compound; symmetry; functional; result
MnFe3Ni8; #69; PBEsol; "volume of the unit cell (48 atoms) 516.0 Å³; volume per atom 10.75 Å³"
NbTiMo4; #35; SevenNet-l3i5 (machine-learned potential); "volume of the unit cell 194.5 Å³; number of formula units Z 2"
WMnCo2P2; #31; SevenNet-l3i5 (machine-learned potential); volume of the unit cell (Z = 2) 141.3 Å³
Mg2NiAu; Fm-3m; r2SCAN; volume of the unit cell (16 atoms) 248.2 Å³
BaAgCuBr5; #15; r²SCAN+U+rVV10; "volume of the unit cell 956.8 Å³; number of formula units Z 4"
SrMgTaPt2; #119; HSE12s; "volume of the unit cell (10 atoms) 215.5 Å³; volume per atom 21.55 Å³"
VTaSi4; #38; PBEsol; "volume of the unit cell (Z = 2) 166.2 Å³; volume per atom 13.85 Å³"
CsIn4Br5; #87; PET-OMAD-S (machine-learned potential); "volume of the unit cell 727.8 Å³; number of formula units Z 2; volume per atom 36.39 Å³"